Within HSE06, BaMoRuP$_2$ (I-4m2) is found to have a max abs(m) in Mo atomic spheres of 0.93 Bohr magnetons and a max abs(m) in Ru atomic spheres of 0.39 Bohr magnetons. Within r²SCAN, LaTiIr$_2$Al (I-4m2) (remark: metallic, and in good metals electrons carry most of the heat) is found to have a K/G of 6.73, a longitudinal acoustic velocity of 4.06 km/s, a S-wave velocity V$_S$ of 1.43 km/s, an average sound velocity of 1.63 km/s, a Debye temperature of 180 K and a κ$_L$,min of 0.53 W m⁻¹ K⁻¹. Holes in In$_2$AlN$_3$ (Cmc2$_1$) was studied in HSE06 + SOC, where its maximum PF/τ at 300 K equals 16 ×10¹⁰ W/(m K² s), its maximum PF/τ at 600 K equals 43 ×10¹⁰ W/(m K² s) and its maximum PF/τ at 900 K equals 61 ×10¹⁰ W/(m K² s). C$_{18}$H$_{18}$N$_2$ (P-1) was studied in r2SCAN+rVV10, where its K/G equals 2.61, its longitudinal acoustic velocity equals 3.83 km/s, its S-wave velocity V$_S$ equals 1.93 km/s, its average sound velocity equals 2.16 km/s, its Debye temperature equals 309 K and its κ$_L$,min equals 0.99 W m⁻¹ K⁻¹. BiCuW$_2$O$_8$ (P-1) was studied in r²SCAN, where its formation energy per atom equals -1.89 eV/atom. Within r2SCAN+rVV10 with HSE06 band edges, CuGaS$_2$(101) on CuAlS$_2$(101), lattice match 2 (remark: not checked against measurements) is found to have a valence-band edge of the film above that of the substrate of 0.30 eV and a conduction-band edge of the film above that of the substrate of -0.65 eV. Within r2SCAN+rVV10, Pr$_5$C$_2$Br$_8$ (P-1) is found to have a mean atoms-in-molecules (AIM) charge on Pr of 1.75 e, a mean atoms-in-molecules (AIM) charge on C of -1.42 e and a mean atoms-in-molecules (AIM) charge on Br of -0.74 e. ZnGa$_4$Al$_4$ (I4/mmm) was studied in r²SCAN, where its nearest-neighbour bond length d(Zn–Ga) equals 2.82 angstrom and its first-neighbor distance r(Al–Al) equals 2.83 angstrom. Within r2SCAN+rVV10 shifted to the HSE06 gap, BaHoCuTe3 (Cmcm) (remark: 4f levels left out) is found to have a calculated absorption onset relative to the band gap of 0.77 eV, a lowest photon energy with direct absorption coefficient α$_{dir}$ ≥ 10 μm⁻¹ of 2.95 eV, an optical absorption coefficient for vertical transitions at a wavelength of 589 nm of 2.6 per μm and a limiting efficiency of a 0.5-micrometre-thick solar cell based on the direct absorption spectrum of 15.6 %. ZrTaNb2Co2 (Fmm2) was studied in r²SCAN, where its shear modulus equals 47.2 GPa, its elastic modulus equals 131 GPa, its Poisson's coefficient ν equals 0.39, its ρ equals 9.99 g cm⁻³, its bulk modulus B equals 190 GPa and its universal elastic anisotropy index equals 0.90. EuGa$_2$Se$_2$S$_2$ (Cccm) was studied in r2SCAN+rVV10, where its density-of-states mass of conduction electrons equals 0.42 m₀, its effective conduction band density of states (300 K) equals 6.9e+18 cm^-3, its energy separation to the next conduction band of the same spin equals 0.68 eV, its m*$_{DOS}$,h equals 34 m₀, its 300 K effective density of valence-band states N$_V$ equals 5e+21 cm^-3 and its energy separation to the next valence band of the same spin equals 0.00 eV. Within r²SCAN, Sc4GaC2As (P-6m2) is found to have a mean Sc Bader volume of 10.5 Å³, a mean Ga Bader volume of 30.2 Å³, a mean C Bader volume of 17.6 Å³ and a mean As Bader volume of 26.6 Å³.